First-principles data

[r2SCAN] scandium indium sulfide ScIn2S4 (Imma, No. 74): modulus of rigidity = 17 GPa, elastic modulus = 47 GPa
[r2SCAN] strontium lanthanum ruthenium silicide SrLaRu2Si2 (P4mm, No. 99): average volume per atom = 22.5 A^3/atom